1. LaAu₃Al₇ (R3̄c): MACE-MPA-0 (machine-learned potential) volume of the unit cell (hexagonal axes, Z = 6) 1239 Å³, volume per atom 18.78 Å³
2. Y₄HfZr₃Sb₄ (C2/m): r2SCAN+rVV10 volume of the unit cell 600.5 Å³, number of formula units Z 2, volume per atom 25.02 Å³
3. hexagonal germanium dioxide: GGA-PBEsol volume of the unit cell 122.6 Å³, number of atoms in the cell 9
4. Sr₂CoPt₃Si₄ (P4̄m2): r2SCAN+rVV10 volume of the unit cell (Z = 1) 177.0 Å³
5. Cd₆S₅Se (P3m1): GGA-PBEsol volume of the unit cell 305.0 Å³, number of atoms in the cell 12
6. Na₂TlMnCl₆ (R3): r2SCAN+U+rVV10 volume of the unit cell (hexagonal axes, Z = 6) 1512 Å³
7. MgCo₄Ni₈Zn₃ (Pm3̄m): r²SCAN volume of the unit cell 184.3 Å³, number of atoms in the cell 16
8. titanium dioxide (P2₁/m): r²SCAN volume of the unit cell 58.50 Å³, number of formula units Z 2
9. RbBiO₃ (Pmmm): r2SCAN+rVV10 volume of the unit cell (Z = 1) 79.60 Å³
10. CuGa2S3Br (Cm): r²SCAN volume of the unit cell 303.0 Å³, number of formula units Z 2
11. Ni₂Cu (P3̄m1): DFT-LDA volume of the unit cell (3 atoms) 30.89 Å³
12. niobium diarsenide (C2/m): r²SCAN volume of the unit cell (12 atoms) 218.3 Å³